Computed values

When C6 Fe1 K1 N3 O3 (space group R$\bar{3}$) is calculated with r2SCAN+rVV10, the energy above the convex hull is 385 meV per atom, the cohesive energy of the solid is 5.71 eV atom⁻¹ and the ρ$_{calc}$ is 1.78 g/cc.

We ran r2SCAN meta-GGA on Li3 Rb1 S12 U4 (space group Im$\bar{3}$) and found that its energy above the convex hull is 78 meV per atom, its cohesive energy of the solid is 4.67 eV atom⁻¹, its ρ$_{calc}$ is 5.00 g/cc and its formation energy with SOC is -1.549 eV atom⁻¹.

We ran r2SCAN+rVV10 on Br10 O1 Re2 Tl3 (space group I4/mmm) and found that its energy above the convex hull is 49 meV per atom, its cohesive energy of the solid is 3.28 eV atom⁻¹, its ρ$_{calc}$ is 6.27 g/cc and its formation energy with SOC is -0.697 eV atom⁻¹.

We ran r2SCAN+U on Ac2 Ce1 Cs3 O6 (space group C2/m) and found that its energy above the convex hull is 6 meV per atom and its ρ$_{calc}$ is 6.82 g/cc.